With r2SCAN meta-GGA, we obtain for In3Ga (space group P4/mmm) a unscreened plasma energy of free electrons of 10.22 eV, a lowest plasmon of 11.53 eV, a plasmonic quality −ε1/ε2 at 633 nm of 2.3, a sunlight absorbed by an opaque piece of 10 %, a daylight through a 10 nm film of 13 % and a width of hyperbolic range of 0.00 eV. Calculations on Cr<sub>2</sub>AlSi<sub>3</sub> (space group #99) with r²SCAN + spin-orbit coupling yield a spin magnetisation of 0.16 T. Calculations on C<sub>9</sub>H<sub>10</sub>O<sub>4</sub> (space group #1) with r²SCAN+rVV10 yield an elastic constant (C45) of -0.6 GPa, an elastic constant (C46) of 4.7 GPa and an elastic constant (C56) of -0.9 GPa. Calculations on TiMoRu (space group #129) with DFT (PBEsol) yield a density of states within about 0.2 eV of the Fermi level of 0.774 states/eV per atom, a shear modulus (Hill average) of 102.9 GPa, a Young's modulus (Hill average) of 268.5 GPa, an elastic constant C11 of 395.6 GPa, an elastic constant C12 of 132.1 GPa and an elastic constant C13 of 158.9 GPa. Calculations on Zn<sub>3</sub>InN<sub>3</sub> (space group #31) with r2SCAN meta-GGA yield a density of 6.55 g/cm³, an energy above competing phases of 57 meV/atom, a cohesive energy of 3.02 eV/atom and a states at Fermi level of 0.01 per eV per atom. With HSE06 hybrid DFT, we obtain for NbCoIrSi<sub>2</sub> (space group #119) (remark: doubtful: the cells may be in different spin or electronic states, so their differences needn't come from the stated change) an energy of formation of -0.56 eV per atom. With r2SCAN meta-GGA, we obtain for La2RhCu (space group P21/m) a colour CIELAB (L*) of 77, a colour CIELAB (a*) of 2 and a colour CIELAB (C*) of 2. With r2SCAN meta-GGA, we obtain for Cr6AlSi (space group Pm-3) a field gradient Vzz (Cr) of 2.52 ×10²¹ V/m², a field gradient's asymmetry (Cr) of 0.81, a quadrupole coupling size (Cr) of 9.15 MHz, a highest NQR line (Cr) of 5.06 MHz, a field gradient Vzz (Al) of 0.04 ×10²¹ V/m² and a field gradient Vzz (Si) of 0.35 ×10²¹ V/m². Calculations on Y6Si2C (space group P21/c) with r2SCAN meta-GGA yield a nearest neighbours (Y–C) of 2.45 Å and a nearest neighbours (Y–Si) of 2.90 Å. Calculations on La<sub>4</sub>RhPTe<sub>2</sub> (space group #10) with r²SCAN+rVV10 yield a unscreened plasma energy of free electrons of 2.11 eV, a least unscreened plasma energy over polarisations of 1.49 eV, a lowest plasmon of 13.81 eV, a sunlight absorbed by an opaque piece of 65 %, a daylight through a 10 nm film of 40 % and a width of hyperbolic range of 0.02 eV. Calculations on C<sub>16</sub>H<sub>26</sub>Cl<sub>2</sub>N<sub>2</sub>O<sub>16</sub> (space group #2) with r²SCAN+rVV10 yield a shear modulus of 7.8 GPa, a Young's modulus of 20.8 GPa, a Poisson ratio of 0.33, a density of 1.74 g/cm³, a hydrostatic bulk modulus of 19.5 GPa and a universal anisotropy index of 3.3. With r2SCAN meta-GGA, we obtain for Ba<sub>3</sub>Mn<sub>2</sub>O<sub>5</sub> (space group #71) (remark: not the ground state) a lowest optical phonon at the zone centre (negative if imaginary) of 74.83 cm⁻¹.